Computed values

At the r²SCAN with spin–orbit coupling level, C6H11NO in C2/c shows a SOC-induced valence-band spin splitting of 0.00 meV, a valence-band spin-splitting coefficient α of 0.00 eV Å, a SOC-induced conduction-band spin splitting of 0.00 meV and a spin-splitting strength α in the conduction band of 0.00 eV Å.
According to r²SCAN with spin–orbit coupling, Na2ThSnTe4 in P2/m has a SOC-induced valence-band spin splitting of 0.00 meV, a valence-band spin-splitting coefficient α of 0.00 eV Å, a SOC-induced conduction-band spin splitting of 0.00 meV and a spin-splitting strength α in the conduction band of 0.00 eV Å.
According to r²SCAN with spin–orbit coupling, K2Cd3F8 in C2/m has a SOC-induced valence-band spin splitting of 0.00 meV, a valence-band spin-splitting coefficient α of 0.00 eV Å, a SOC-induced conduction-band spin splitting of 0.00 meV and a spin-splitting strength α in the conduction band of 0.00 eV Å.
According to r²SCAN with spin–orbit coupling, C7H6N4 in P21/c has a SOC-induced valence-band spin splitting of 0.00 meV, a valence-band spin-splitting coefficient α of 0.00 eV Å, a SOC-induced conduction-band spin splitting of 0.00 meV and a spin-splitting strength α in the conduction band of 0.00 eV Å.
According to r²SCAN with spin–orbit coupling, RbLiSO4 in P21/c has a SOC-induced valence-band spin splitting of 0.00 meV, a valence-band spin-splitting coefficient α of 0.00 eV Å, a SOC-induced conduction-band spin splitting of 0.00 meV and a spin-splitting strength α in the conduction band of 0.00 eV Å.
At the r²SCAN with spin–orbit coupling level, LiCuF6 in C2/c shows a SOC-induced valence-band spin splitting of 0.00 meV, a valence-band spin-splitting coefficient α of 0.00 eV Å, a SOC-induced conduction-band spin splitting of 0.00 meV and a spin-splitting strength α in the conduction band of 0.00 eV Å.
According to r²SCAN with spin–orbit coupling, C16H32N8O4PtS4 in P-1 has a SOC-induced valence-band spin splitting of 0.00 meV, a valence-band spin-splitting coefficient α of 0.00 eV Å, a SOC-induced conduction-band spin splitting of 0.00 meV and a spin-splitting strength α in the conduction band of 0.00 eV Å.
According to r²SCAN with spin–orbit coupling, SrAc2H8 in Immm has a SOC-induced valence-band spin splitting of 0.00 meV, a valence-band spin-splitting coefficient α of 0.00 eV Å, a SOC-induced conduction-band spin splitting of 0.00 meV and a spin-splitting strength α in the conduction band of 0.00 eV Å.
According to r²SCAN with spin–orbit coupling, Fr3KTe2 in P-4m2 has a SOC-induced valence-band spin splitting of 6 meV, a valence-band spin-splitting coefficient α of 0.09 eV Å and a SOC-induced conduction-band spin splitting of 0.00 meV.
At the r²SCAN with spin–orbit coupling level, (ClO2)SbF6 in P2/c shows a SOC-induced valence-band spin splitting of 0.00 meV, a valence-band spin-splitting coefficient α of 0.00 eV Å, a SOC-induced conduction-band spin splitting of 0.00 meV and a spin-splitting strength α in the conduction band of 0.00 eV Å.
At the r²SCAN with spin–orbit coupling level, Y2CS in R-3m shows a SOC-induced valence-band spin splitting of 0.00 meV, a valence-band spin-splitting coefficient α of 0.00 eV Å, a SOC-induced conduction-band spin splitting of 0.00 meV and a spin-splitting strength α in the conduction band of 0.00 eV Å.
At the r²SCAN with spin–orbit coupling level, Tl4BiCl7 in C2/m shows a SOC-induced valence-band spin splitting of 0.00 meV, a valence-band spin-splitting coefficient α of 0.00 eV Å, a SOC-induced conduction-band spin splitting of 0.00 meV and a spin-splitting strength α in the conduction band of 0.00 eV Å.